First-principles data

| formula | space group | method | result |
|---|---|---|---|
| rhombohedral F6RaRh | No. 166 | GGA-PBEsol | unit cell volume (hexagonal axes) 361.4 Å³; number of formula units Z 3; volume per atom 15.06 Å³ |
| cubic CuRuZn2 | No. 225 | GGA-PBEsol | unit cell volume (Z = 4) 203.6 Å³ |
| La2Cu4As3 | I-4m2 | r²SCAN | unit cell volume 350.1 Å³; number of atoms in the cell 18; volume per atom 19.45 Å³ |
| orthorhombic PtY2Zn | No. 38 | HSE | unit cell volume (Z = 2) 183.4 Å³ |
| Ba2CoTaO6 | P4/mmm | GGA-PBE | unit cell volume 136.0 Å³; number of atoms in the cell 10 |
| Mo3Co | Cmmm | AM05 | unit cell volume (Z = 2) 112.0 Å³ |
| InGaP2 | Cm | GGA-PBEsol | unit cell volume 362.3 Å³; number of formula units Z 4 |
| MnCoS2 | P-4m2 | r2SCAN+rVV10 | unit cell volume (Z = 1) 63.98 Å³ |
| B1 CHf | - | SCAN | unit cell volume (Z = 4) 98.14 Å³; volume per atom 12.27 Å³ |
| In4Sn4Bi3Sb | P-43m | r²SCAN | unit cell volume (12 atoms) 400.1 Å³ |
| Ta4Pt | Fmmm | r²SCAN | unit cell volume 348.4 Å³; number of atoms in the cell 20 |
| orthorhombic AlGaIn2P4 | No. 25 | GGA-PBE | unit cell volume (8 atoms) 187.9 Å³ |
| monoclinic AlCaFGeO4 | No. 15 | GGA-PBEsol | unit cell volume (Z = 4) 365.4 Å³ |
| orthorhombic Fe2MnNi5 | No. 65 | MACE-MPA-0 (machine-learned potential) | unit cell volume 181.3 Å³; number of formula units Z 2; volume per atom 11.33 Å³ |
| trigonal S2Se4Zr3 | No. 156 | r2SCAN+rVV10 | unit cell volume 222.2 Å³; number of formula units Z 1 |
| cubic AlIr2Nb | No. 225 | GGA-PBEsol | unit cell volume (Z = 4) 240.4 Å³; volume per atom 15.03 Å³ |
| rhombohedral As2CdCs4 | No. 166 | LDA | unit cell volume (hexagonal axes, Z = 3) 914.2 Å³ |
| hexagonal B4HfZr | No. 191 | r²SCAN | unit cell volume 60.48 Å³; number of atoms in the cell 6; volume per atom 10.08 Å³ |
| monoclinic AlLi2O4Rh | No. 10 | GGA-PBEsol | unit cell volume 69.62 Å³; number of atoms in the cell 8 |
| trigonal CaI6RbSb | No. 149 | HISS+SOC | unit cell volume (Z = 1) 443.7 Å³ |
| Zr4RuCo | I422 | PET-OMat-S (machine-learned potential) | unit cell volume 232.9 Å³; number of formula units Z 2; volume per atom 19.41 Å³ |
| monoclinic HfIn2O7Si | No. 8 | HSE | unit cell volume 297.8 Å³; number of atoms in the cell 22 |
| orthorhombic Cu2NiO6Te | No. 24 | r2SCAN+U | unit cell volume 871.2 Å³; number of atoms in the cell 80; volume per atom 10.89 Å³ |
| L10 NiFe | P4/mmm | SevenNet-0 (machine-learned potential) | unit cell volume 22.60 Å³; number of atoms in the cell 2; volume per atom 11.30 Å³ |